Crystal, Symmetry, Functional, Remark, Result
Al2Se3, Pna21, DFT (PBEsol), -, cell volume V (40 atoms) 859.8 Å³; volume per atom 21.50 Å³
InGaSbAs, "Cm, #8", r2SCAN+D3(BJ), -, cell volume (16 atoms) 451.4 Å³; volume per atom 28.21 Å³
rocksalt BaTe, "Fm-3m, #225", DFT (PBEsol), -, volume of the conventional unit cell 334.7 Å³; number of formula units Z 4
magnesium mercury zinc sulfide MgHg2ZnS4, "Pmm2, #25", MACE-MPA-0 (machine-learned potential), -, volume of the conventional unit cell 194.3 Å³; number of formula units Z 1
Zr3Pt2Ni intermetallic, "P2_1/m, #11", DFT (PBEsol), -, unit cell volume 214.7 Å³; number of atoms in the cell 12; volume per atom 17.89 Å³
barium strontium gold oxide Ba3SrAu2O, "Cmme, #67", MACE-MPA-0 (machine-learned potential), -, volume of the conventional unit cell 930.5 Å³; number of formula units Z 4
TaAu, Cmcm, r2SCAN+rVV10, -, cell volume V (Z = 4) 137.7 Å³
wurtzite GaP, -, GFN1-xTB (tight binding), -, volume of the unit cell 90.16 Å³; number of atoms in the cell 4
calcium lanthanum molybdenum oxide Ca2LaMoO6, "P2_1/c, #14", r2SCAN+U, -, conventional cell volume (Z = 2) 275.8 Å³
Pt3Cu intermetallic, "I4/mmm, #139", r2SCAN+rVV10, -, cell volume V 114.3 Å³; number of formula units Z 2; volume per atom 14.28 Å³
barium copper oxide BaCu2O2, "I4_1/amd, #141", r2SCAN meta-GGA, -, unit-cell volume (20 atoms) 329.4 Å³; volume per atom 16.47 Å³
Ag4PbSiS6, "Cm, #8", DFT (PBEsol), -, cell volume (Z = 2) 540.7 Å³
sodium lithium telluride NaLiTe2, "P3m1, #156", SevenNet-l3i5 (machine-learned potential), -, cell volume V 228.8 Å³; number of formula units Z 2
copper niobium oxide CuNbO3, "R-3, #148", PET-OMat-S (machine-learned potential), -, volume of the unit cell (hexagonal axes) 354.7 Å³; number of atoms in the cell 30; volume per atom 11.82 Å³
BaCuGa intermetallic, "P-6m2, #187", rSCAN, -, unit-cell volume 81.02 Å³; number of atoms in the cell 3; volume per atom 27.01 Å³
Zr6CdGa, Pm-3, rSCAN, -, unit cell volume (Z = 1) 170.1 Å³
MgZrIrAl intermetallic, "F-43m, #216", PET-OMAD-S (machine-learned potential), -, conventional cell volume (16 atoms) 263.4 Å³
Fr2Rb2CuAg3Te4, "Cm, #8", r2SCAN meta-GGA, -, conventional cell volume 862.5 Å³; number of atoms in the cell 24
HfTa2C3, P-3m1, DFT (PBEsol), -, unit cell volume (Z = 1) 68.00 Å³
Y2Bi12GeRuO24, "R-3, #148", r2SCAN meta-GGA, -, "unit cell volume (hexagonal axes, 120 atoms) 1973 Å³"
holmium cadmium hydride Ho2CdH2, "I4/mmm, #139", r2SCAN meta-GGA, -, unit-cell volume (Z = 2) 167.7 Å³
CdCl2-type NiCl2, -, revPBE+D3, D3 may have made this false, "unit cell volume (hexagonal axes, 9 atoms) 173.1 Å³"
scandium indium gallium sulfide Sc6InGa2S3, "C2/m, #12", DFT (PBEsol), -, unit cell volume 459.1 Å³; number of formula units Z 2
SrCo3Ga2 intermetallic, "P6/mmm, #191", HSE06 hybrid DFT, doubtful, unit-cell volume 106.2 Å³; number of formula units Z 1